Within r2SCAN, CaO12Pd3V4 (Im-3, #204) is found to have a unit cell volume (40 atoms) of 403.6 Å³ and a volume per atom of 10.09 Å³.

TlAgSe (Pnma) was studied in r2SCAN+rVV10, where its conventional cell volume equals 289.1 Å³ and its number of formula units Z equals 4.

Within LDA+U, dolomite CaMgC2O6 (R-3) is found to have a unit cell volume (hexagonal axes, 30 atoms) of 305.7 Å³.

Within r2SCAN+rVV10, MgO6Sn3Zn2 (P3m1, #156) is found to have a volume of the conventional unit cell (Z = 1) of 189.0 Å³ and a volume per atom of 15.75 Å³.

Within PBEsol, Al5GaP2Sb4 (Cm, #8) is found to have a unit cell volume (24 atoms) of 623.4 Å³.

Within TM, NPdTi2 (R-3m, #166) is found to have a cell volume V (hexagonal axes) of 151.9 Å³ and a number of formula units Z of 3.

Within r2SCAN, HfMoTc2 (Fm-3m) is found to have a cell volume V of 254.9 Å³, a number of formula units Z of 4 and a volume per atom of 15.93 Å³.

Within r2SCAN+D3(BJ), AlAsBSb (R3m, #160) is found to have a cell volume (hexagonal axes) of 245.3 Å³ and a number of atoms in the cell of 12.

Within r2SCAN, F4MgSn (Pnna, #52) is found to have a volume of the conventional unit cell of 320.6 Å³ and a number of atoms in the cell of 24.

ordered In0.25Ga0.75P0.5Sb0.5 (R3m, #160) was studied in r2SCAN, where its unit cell volume (hexagonal axes, 24 atoms) equals 620.1 Å³.

TaNbSb2 (Cm) was studied in PBEsol, where its unit-cell volume equals 330.7 Å³, its number of atoms in the cell equals 16 and its volume per atom equals 20.67 Å³.

GaIr7 (Fm-3m, #225) was studied in SevenNet-0 (machine-learned potential), where its volume of the unit cell (Z = 4) equals 467.0 Å³.

Within r2SCAN, InAlSe2 (I4/mcm) is found to have a cell volume V (16 atoms) of 417.0 Å³.

Within MACE-MPA-0 (machine-learned potential), HfIrTaTi3 (R3m, #160) is found to have a unit cell volume (hexagonal axes, Z = 3) of 313.8 Å³.

Within PET-OMat-S (machine-learned potential), NbO4Ru (Cmmm, #65) is found to have a unit cell volume (Z = 2) of 138.7 Å³.

Within GFN1-xTB (tight binding), InN (F-43m) is found to have a unit cell volume (Z = 4) of 139.3 Å³ and a volume per atom of 17.41 Å³.

Within GFN1-xTB (tight binding), Al2BGaP4 (Pmm2, #25) is found to have a unit cell volume of 153.0 Å³ and a number of atoms in the cell of 8.

Ti2CuGa5 (P4/mmm) was studied in r2SCAN, where its unit-cell volume equals 117.8 Å³ and its number of atoms in the cell equals 8.

Within r2SCAN+U, K4NpO12U3 (Im-3m, #229) is found to have a unit cell volume (Z = 2) of 636.8 Å³.

Within MS2, AsGa2InP2 (P3m1, #156) is found to have a conventional cell volume of 138.3 Å³ and a number of atoms in the cell of 6.

ordered Ba0.5Ca0.5Si2 (P-3m1, #164) was studied in r2SCAN, where its volume of the conventional unit cell equals 140.2 Å³ and its number of atoms in the cell equals 6.

NiTiTe2 (P3m1) was studied in r2SCAN+rVV10, where its unit cell volume equals 94.56 Å³, its number of formula units Z equals 1 and its volume per atom equals 23.64 Å³.

Within PET-MAD-S 1.6 (machine-learned potential), HfSi2Ti (P2_1/m, #11) is found to have a cell volume of 127.4 Å³ and a number of formula units Z of 2.

Within r2SCAN, Al9Ni2Sr (P6/mmm, #191) is found to have a cell volume V of 209.5 Å³ and a number of formula units Z of 1.

CsCl-type RuSi (Pm-3m) was studied in PBEsol, where its unit cell volume equals 24.61 Å³, its number of formula units Z equals 1 and its volume per atom equals 12.30 Å³.

Within r2SCAN+U, Cu2F6Sr (C2/m, #12) is found to have a unit cell volume of 256.1 Å³, a number of formula units Z of 2 and a volume per atom of 14.23 Å³.

Within r2SCAN, AgTe2Tm (P-42_1m, #113) is found to have a unit-cell volume (Z = 2) of 231.6 Å³.

Within r2SCAN, HfTiZr2Ta4Ge4 (P4mm) is found to have a unit cell volume of 218.0 Å³ and a number of atoms in the cell of 12.

AsS3Sc3 (P2_1/m, #11) was studied in PET-MAD-S 1.6 (machine-learned potential), where its unit cell volume (14 atoms) equals 289.2 Å³.

Ni2ZnZr (Fm-3m, #225) was studied in r2SCAN, where its cell volume V (Z = 4) equals 221.3 Å³.

Within r2SCAN, Al3BiLa2O9 (P-3m1, #164) is found to have a volume of the unit cell (Z = 1) of 161.7 Å³ and a volume per atom of 10.78 Å³.

Within HSE06, Li2Na2SeTe (P4mm, #99) is found to have a volume of the unit cell of 134.3 Å³ and a number of formula units Z of 1.